Simulation summary

HfMnCu₂S₄ in P2₁/m by r²SCAN+rVV10 → magnetic moment per atom 0.0 Bohr magnetons per atom
In₄ZnP₄Se in R3m, (0001) biaxial strain, ε∥ = +2.4%, ε⊥ = 0 by DFT-r2SCAN → calculated energy band gap 0.8 eV
K₄IBrCl₂F₄ in Amm2, biaxially strained by -3% in the (001) plane by ωB97X → calculated energy band gap 8.3 eV
dicobalt nitride in Pnnm, biaxially strained by +2.4% in the (001) plane by DFT-PBEsol (remark: without LO-TO splitting) → ω_max(Γ) 608 cm-1
GaAl₃N₂Bi₂ in Cmm2 by DFT (LDA) → density of states within about 0.2 eV of the Fermi energy 0.220 states/eV per atom
IrRu₂Ti₃ in P4/mmm by DFT-r2SCAN → mean atomic volume 15 Å3/atom
barium orthoborate in C2/m by DFT-r2SCAN → zz component of the B electric-field-gradient tensor in its principal axis system 2.64 ×10²¹ V/m², EFG asymmetry parameter η at the B site 0.11, B quadrupolar coupling constant CQ (absolute value) 2.59 MHz, highest B NQR frequency 1.30 MHz
CuTi₄Si₄ in C2/m, (010) slab, film thickness 7.2 Å by SG4 → density of states within about 0.2 eV of the Fermi energy 0.988 states/eV per atom
In2GaAl2As5 in I-4m2 by DFT (LDA) → effective mass of electrons 0.04 m_e
YBi2MnO6 in P1 by r²SCAN+U and HSE06 (remark: signs depend on the cell's orientation) → piezoelectric strain tensor component d31 -1.3 pC/N, piezoelectric strain tensor component d32 -4.7 pC/N, piezoelectric strain tensor component d33 16.7 pC/N, piezoelectric strain tensor component d34 6.2 pC/N, piezoelectric strain tensor component d35 -11.6 pC/N, piezoelectric strain tensor component d36 -1.6 pC/N
santite (KB₅O₆(OH)₄·2H₂O) by r²SCAN and r²SCAN+rVV10 (remark: signs depend on the cell's orientation) → bare electronic contribution to r42 0.00 pm/V, bare electronic contribution to r23 0.00 pm/V, bare electronic contribution to r33 0.13 pm/V, bare electronic contribution to r51 -0.05 pm/V, bare electronic contribution to r13 -0.04 pm/V
monoclinic GaTe in C2/m, Sb on Te's site, site 4i at 0.34 0 0.32 by r²SCAN+rVV10 with HSE06 band edges → (0/-) thermodynamic transition level above the valence band edge 0.09 eV, (0/-) thermodynamic transition level below the conduction band edge 1.59 eV
molybdenum monoboride in C2/c by DFT-HSE06 → density of states within about 0.4 eV of the Fermi energy 0.334 states/eV per atom
D019 Fe3Ga in P63/mmc by DFT-r2SCAN → calculated energy band gap 0.0 eV
vanadium(IV) sulfide in R-3m by rVV10 (remark: not the ground state; doubtful) → lowest Γ-point phonon frequency excluding acoustic modes (imaginary reported as negative) 207.9 cm-1
Pt₃NiSi₈ in Pm-3m, biaxially strained by +1.2% in the (110) plane by AM05 → calculated energy band gap 0.0 eV
InB₃O₆ in C2 by DFT-HSE06 → calculated energy band gap 5.3 eV
C11H11ClFeSi in Cc by r²SCAN+rVV10 → occupation n_3d per Fe atom 6.7, VBM-referenced center of mass of the occupied Fe 3d partial DOS -0.67 eV, occupation n_3p per Si atom 1.9, occupation n_2p per C atom 3.2, occupation n_1s per H atom 0.6, VBM-referenced center of mass of the occupied H 1s partial DOS -6.48 eV
Ir₇Ca₄As₆ in Im-3m by DFT-r2SCAN → electronic density of states N(EF) with SO coupling 0.44 per eV per atom
HgMgTe₂ in P-4m2 by PET-OMAD-S (machine-learned potential) → bulk elastic modulus 37 GPa
Zn2InSbO6 in C2/c by DFT-r2SCAN → mean atoms-in-molecules (AIM) charge on Zn 1.34 e, mean atoms-in-molecules (AIM) charge on In 1.98 e, mean atoms-in-molecules (AIM) charge on Sb 3.02 e, mean atoms-in-molecules (AIM) charge on O -1.28 e
C₂₀H₁₂MnN₂O₄ in C2/c by r²SCAN+rVV10 → phonon free energy Fph(50 K) 195 meV atom⁻¹, phonon free energy Fph(100 K) 194 meV atom⁻¹, phonon free energy Fph(200 K) 189 meV atom⁻¹, phonon free energy Fph(298 K) 180 meV atom⁻¹, phonon free energy Fph(600 K) 134 meV atom⁻¹, phonon free energy Fph(1000 K) 35 meV atom⁻¹
Pd₆GeAs₂ in P-62m by DFT-r2SCAN → DOS(EF) 0.46 per eV per atom
SrLuAgS3 in C2/m by r²SCAN shifted to the HSE06 gap → calculated absorption onset energy minus bandgap 0.88 eV, absorption threshold for vertical transitions at α = 10 μm⁻¹ 3.71 eV, α_direct at λ = 589 nm 0.13 per μm, ideal solar cell efficiency for a 0.5 μm thick absorber with direct absorption only 9.7 %